{"compound": "CaPt2Ge2", "space_group": "I4/mmm", "method": "r2SCAN", "unit cell volume [Å³]": 189.6, "number of formula units Z": 2, "volume per atom [Å³]": 18.96}
{"compound": "CrHf2CN2", "space_group": "P3m1", "method": "PBEsol", "unit cell volume [Å³]": 64.08, "number of formula units Z": 1}
{"compound": "MgMn4Te5", "space_group": "C2221", "method": "r2SCAN+rVV10", "unit cell volume [Å³]": 983.2, "number of formula units Z": 4}
{"compound": "MgGa2SSe3", "space_group": "P1", "method": "PET-OMat-S+D3(BJ) (machine-learned potential)", "cell volume (7 atoms) [Å³]": 168.7}
{"compound": "CsCl-type ScRu", "method": "LAK", "volume of the conventional unit cell [Å³]": 34.08, "number of atoms in the cell": 2}
{"compound": "MnRhZrO5", "space_group": "P-1", "method": "r2SCAN+U", "unit cell volume (Z = 8) [Å³]": 700.2}
{"compound": "Bi2O2Te", "space_group": "I4/mmm", "method": "HSE06", "unit cell volume [Å³]": 200.8, "number of formula units Z": 2}
{"compound": "NaLi2BiCl6", "space_group": "R-3", "method": "r2SCAN+rVV10", "volume of the unit cell (hexagonal axes, Z = 3) [Å³]": 717.3}
{"compound": "HfMoN2", "space_group": "P-6", "method": "WC", "cell volume V (12 atoms) [Å³]": 138.3}
{"compound": "GaAl3N2As2", "space_group": "P-4m2", "method": "PBEsol", "unit cell volume [Å³]": 127.7, "number of formula units Z": 1}
{"compound": "AgNbO3", "space_group": "P4mm", "method": "PBEsol", "conventional cell volume [Å³]": 61.91, "number of atoms in the cell": 5}
{"compound": "Pb2NbSnO6", "space_group": "P4mm", "method": "MACE-MPA-0 (machine-learned potential)", "remark": "doubtful: it relaxed to a cell whose proportions differ from the given one's by over 8%", "cell volume V (10 atoms) [Å³]": 155.6}
{"compound": "Mn3B4", "space_group": "Immm", "method": "PBEsol", "volume of the unit cell (Z = 2) [Å³]": 108.0}
{"compound": "HfTiO4", "space_group": "P-421m", "method": "SevenNet-0 (machine-learned potential)", "unit-cell volume [Å³]": 140.5, "number of atoms in the cell": 12}
{"compound": "Bi2FeRuO6", "space_group": "R3", "method": "SevenNet-0 (machine-learned potential)", "unit cell volume (hexagonal axes) [Å³]": 394.8, "number of formula units Z": 3}
{"compound": "NaBiF4", "space_group": "P4/mmm", "method": "LDA", "volume of the conventional unit cell [Å³]": 81.84, "number of formula units Z": 1}
{"compound": "MnVReO7", "space_group": "R3", "method": "r2SCAN+U", "cell volume V (hexagonal axes) [Å³]": 567.3, "number of formula units Z": 3, "volume per atom [Å³]": 18.91}
{"compound": "CdAl4P4Te", "space_group": "R3m", "method": "PET-OMAD-S (machine-learned potential)", "cell volume V (hexagonal axes, 30 atoms) [Å³]": 676.4}
{"compound": "Zr3Cu5ZnIn", "space_group": "R3m", "method": "r2SCAN", "unit-cell volume (hexagonal axes) [Å³]": 477.9, "number of atoms in the cell": 30, "volume per atom [Å³]": 15.93}
{"compound": "BaPdZn2", "space_group": "Cmcm", "method": "PBEsol", "unit cell volume [Å³]": 359.5, "number of formula units Z": 4}
{"compound": "TaNi6In", "space_group": "P4/mmm", "method": "r2SCAN", "volume of the unit cell [Å³]": 98.10, "number of formula units Z": 1}
{"compound": "La4ZnAg2Ga", "space_group": "R-3m", "method": "r2SCAN", "conventional cell volume (hexagonal axes) [Å³]": 657.0, "number of formula units Z": 3}
{"compound": "S", "space_group": "Pm-3m", "method": "r2SCAN+rVV10", "cell volume (1 atom) [Å³]": 16.80}
{"compound": "K2SnSe3", "space_group": "Pnma", "method": "r2SCAN", "cell volume (Z = 4) [Å³]": 783.1}